At the DFT-r2SCAN level, Sc8CAs3Te4 (R-3m) (remark: metallic, and in good metals electrons carry most of the heat) shows a ratio of bulk to shear moduli (K/G) of 1.50, a longitudinal sound velocity of 5.49 km/s, a transverse wave speed cT of 3.26 km/s, a mean sound velocity vm of 3.61 km/s, a θD of 384 K and an amorphous limit of the lattice thermal conductivity of 0.86 W m⁻¹ K⁻¹.
At the DFT-r2SCAN level, Ti₃Rh₅Pd (P6₃/mcm) shows a DOS(EF) of 0.65 per eV per atom.
At the r2SCAN+rVV10 level, Cs₃Bi₂ (C2/c) shows a d ln M/d ln V of 0.03 and a bulk modulus of 12.3 GPa.
At the r2SCAN+rVV10 level, amorphous Zr₀.₈₃Hf₀.₁₇O₂ (remark: a learned potential made the glass) shows a volumetric mass density of 6.09 g/cm³.
According to PBE0, sulvanite Cu₃VS₄ has a formation enthalpy of -0.74 eV/atom.
According to r2SCAN+rVV10, La₂ThSe₅ (Pnma) has a calculated Eg^dir of 1.42 eV and a calculated band gap in the presence of spin-orbit coupling of 1.28 eV.
According to DFT-r2SCAN, the crystalline TaW/HfO₂ interface, with 2 O/nm² at the interface (remark: a learned potential made the glass) has a vacuum work function of the separated metal slab of 4.926 eV and a work of separation with slabs frozen at the interface geometry of 3.237 J/m².
At the DFT-r2SCAN level, NaPtIrO₆ (P3̄1c) shows an average iridium spin moment with its induced spin polarisation included of 1.96 μ_B.